formula	space group	system	theory	remark	result
hexagonal lutetium manganite	P63cm	-	HSEsol	-	E_f -3.0 eV atom⁻¹
GaAs (110) with a Tb2O2Te (103) overlayer	-	-	r2SCAN+rVV10	-	interfacial work of separation 0.626 J/m2; minimum interfacial distance 2.01 Å; interfacial dipole energy -0.776 eV
MoV4	R-3m	-	optPBE-vdW	-	volume 14 A^3/atom
Fm-3m NiSi2(111) on Fd-3m LaNi2(111)	-	-	r2SCAN+rVV10	-	minimum interfacial distance 2.23 Å
OsLaNaH6	F-43m	-	r²SCAN	-	E_above_hull 0.0 meV atom⁻¹; atomisation energy per atom 3.61 eV atom⁻¹; mass density 6.05 g cm⁻³; formation energy with SOC -0.591 eV atom⁻¹
2H-tungsten disulfide	-	-	vdW-DF2	-	c33 45.59 GPa; c44 9.00 GPa; Poisson's ratio (Hill) 0.255
La8As3PSe4	R-3m	-	r2SCAN+rVV10	-	bare conduction-electron plasma energy E_p 4.05 eV; minimum unscreened plasma energy over polarizations 3.93 eV; lowest plasmon energy 1.48 eV; width of the transparency window above the plasmon 0.54 eV; solar energy absorption of an opaque layer 58 %; daylight transmission at 10 nm thickness 68 %
Mo3Mg2O8	C2/m	-	OFR2	-	density of states within about 0.4 eV of the Fermi energy 0.299 states/eV per atom
Al4Au3AgO8	R-3m	-	r2SCAN+D4	-	volume 11 A^3/atom
Sr2Pt4Zn3Ga	P-4m2	-	r²SCAN	-	D(E_F) with spin-orbit interaction 0.38 per eV per atom
La2ScPt3Si4	P-4m2	-	r²SCAN	-	La 5d electron count per atom (filled states) 2.2; E_F-referenced center of mass of the occupied La 5d partial DOS -2.75 eV; La 4f electron count per atom (filled states) 0.2; E_F-referenced center of mass of the occupied La 4f partial DOS -1.82 eV; Sc 3d electron count per atom (filled states) 1.8; E_F-referenced center of mass of the occupied Sc 3d partial DOS -1.99 eV
PtLa2Ca	Cmcm	-	r²SCAN	-	reflectance at a wavelength of 450 nm 49 %; reflectance at a wavelength of 550 nm 62 %; reflectance at a wavelength of 633 nm 61 %; reflectance at a wavelength of 650 nm 62 %
MnCu2Cs2Cl6	C2/m	-	r2SCAN+U+rVV10	-	valence-band separation E_v1 − E_v2 within the VBM spin channel 0.02 eV
ZrSi2O6	C2/c	-	HSE06	-	ion-clamped dielectric constant 2.88; refractive index (RI) 1.70; birefringence magnitude 0.052; normal-incidence reflectance below the band gap 0.067; electronic contribution to the polarizability 10.6 Å³ per formula unit
Rh (001)/HfO2 (101) (tetragonal zirconia type) stack	-	-	r2SCAN+rVV10 with HSE06 band edges	-	electron barrier height 2.88 eV
weberite-type TaLa3O7	-	calcium dopant on a lanthanum site (Ca_La)	r2SCAN, against HSE06's band edges	-	depth of the defect's deepest level from the nearer band edge 0.96 eV; acceptor energy level E_A measured from the top of the valence band 0.96 eV
TiAg2BaS4	I222	-	r²SCAN	-	maximum TSM electromechanical coupling k² 0.8 %; thin-film piezo coefficient e31f (max.) 0.22 C/m²; maximum energy harvesting figure of merit 0.31 GPa
ordered Ta0.25Nb0.75Mn2	P1	-	r²SCAN	-	elastic modulus c11 218 GPa; elastic modulus c12 6.6 GPa; elastic modulus c13 49.4 GPa; elastic modulus c22 212 GPa; elastic modulus c23 40.5 GPa; elastic modulus c33 254 GPa
IrNp3Rb2O12	R-3m	-	r²SCAN	-	E_f -2.5 eV atom⁻¹
Nb4PdCo2Se12	C2/m	conduction-band electrons	r2SCAN+SOC	The undoped crystal's own electrons and holes change the coefficient by 10 μV/K or more up to 10²⁰ per cm³ at 300 K, up to 10²⁰ at 600 K and up to 10²⁰ at 900 K, and the second set's often at heavier doping and lower temperature too. Those values hang on the overlap, and on giving electrons and holes the same relaxation time. r2SCAN can close a real gap	thermoelectric power at 600 K and a carrier density of 1e+21 cm⁻³ -40 μV/K
B19 RhMo	Pmma	+1.2% uniaxial strain parallel to [010]	HSE06	-	frequency of the lowest Γ-point optical mode (negative values denote imaginary frequencies) -91.21 cm^-1
ordered Mg0.125Cd0.875Te	F-43m	-	r2SCAN and r2SCAN+rVV10	signs depend on the cell's orientation	Pockels coefficient r41 -5.08 pm/V
FeMoTa4	P4/mmm	-	r²SCAN	-	E_f -0.1 eV atom⁻¹
InGeTe3	P-31m	-	r2SCAN+rVV10	-	exfoliation energy per unit area 16.9 meV Å⁻²; depth of the highest occupied state below the vacuum level in an isolated layer 5.539 eV; net sheet magnetisation of a free-standing layer 0 μB per nm²; calculated smallest direct bandgap minus fundamental bandgap of an isolated layer 0.00 eV; calculated band gap increase from bulk to freestanding monolayer 0.59 eV
TaSi2 (10-10) on a CuBr (110) substrate	-	-	r2SCAN+rVV10 with HSE06 band edges	this method failed a lab check: a barrier's change between two metals on one substrate	electron barrier height 1.13 eV; hole barrier height 1.06 eV
Al2PdIr	P4/mmm	-	r²SCAN	-	palladium electric field gradient (V_zz) 2.27 ×10²¹ V/m²; Pd-site field-gradient asymmetry parameter 0.00; absolute value of eQV_zz/h at the palladium nucleus 36.3 MHz; highest zero-field quadrupole resonance frequency of the Pd nuclei 10.9 MHz; aluminum electric field gradient (V_zz) -0.27 ×10²¹ V/m²; Al-site field-gradient asymmetry parameter 0.00
Sc2CoCu	P4/mmm	-	r²SCAN	-	free-carrier plasma frequency 5.20 eV; rms electron group velocity at E_F 5.16 ×10⁵ m/s; bulk resistivity × electron mean free path 10.1 ×10⁻¹⁶ Ω m²; ω_p,min 4.99 eV; maximum Drude plasma frequency 5.30 eV; ρλ product along the best axis 9.77 ×10⁻¹⁶ Ω m²
NaZnAsO4	P63	-	r2SCANh, of the electrons alone, at long wavelengths	-	birefringence magnitude 0.029; refractive index (RI) 1.645
GaSc6S4	Cmcm	-	r²SCAN	-	DOS at E_F 0.53 per eV per atom
MnCu4Au	F-43m	-	r²SCAN	-	copper electric field gradient (V_zz) -4.32 ×10²¹ V/m²; Cu-site field-gradient asymmetry parameter 0.01; absolute value of eQV_zz/h at the copper nucleus 23.0 MHz; highest zero-field quadrupole resonance frequency of the Cu nuclei 11.5 MHz
ordered Ni3Si0.5Ge0.5	R-3m	+0.5% uniaxial strain parallel to [0001]	PBEsol	-	volume 11 A^3/atom
α-beryllium iodide	-	hydrogen interstitial defect (H_i), growth conditions giving the lowest defect formation energy	r2SCAN+rVV10 with HSE06 band edges	-	E_form at the VBM (q = +1) 0.66 eV; E_form at the VBM (q = 0) 2.92 eV; E_form at the VBM (q = -1) 3.90 eV